DFT results

Calculations on ordered Ba0.3Sr0.7 [Amm2] with r²SCAN yield a Fermi-level DOS projected onto Ba 5d orbitals (per eV per Ba atom) of 0.47 and a Fermi-level DOS projected onto Sr 4d orbitals (per eV per Sr atom) of 0.42. With r²SCAN, we obtain for Pt2InSb [P-6m2] a 11 component of the elastic stiffness tensor in Voigt notation of 181 GPa, a 12 component of the elastic stiffness tensor in Voigt notation of 131 GPa, a 13 component of the elastic stiffness tensor in Voigt notation of 89.4 GPa, a 33 component of the elastic stiffness tensor in Voigt notation of 299 GPa and a 44 component of the elastic stiffness tensor in Voigt notation of 59.3 GPa. With r²SCAN, we obtain for Cr2Co5Ir [I4/mmm] (remark: doubtful: the cells may be in different spin or electronic states, so their differences needn't come from the stated change) a spin polarization near the Fermi level of -4.36 %, a Hill shear modulus of 78.48 GPa, an E_VRH of 203.5 GPa and a largest atomic spin magnetic moment of 1.899 μB. With GGA-PBEsol, we obtain for NaPt3O6 [Cmmm] a modulus of rigidity of 69 GPa and a Young's modulus E of 184 GPa. Calculations on MnVO4 [Imma] (at a temperature of 600 K) with r2SCAN+U yield a median vg of heat-carrying phonons along the κ_max direction of 3.2 km/s and a median lifetime of phonons carrying heat along the best-conducting direction of 1.8 ps. Calculations on LaRuIn5 [P4/mmm] with r²SCAN yield a magnetization M of 0.0 μB per atom. Calculations on the (010) surface of GaAl2B2N5 [Imm2] (slab thickness = 14.3 Å) with sX-LDA yield a calculated band-gap energy of 2.8 eV. With r²SCAN, we obtain for Sc2Rh4GaGe [P4/mmm] a wavelength at the reflectance minimum of 470 nm and a reflectivity at the dip wavelength of 38 %.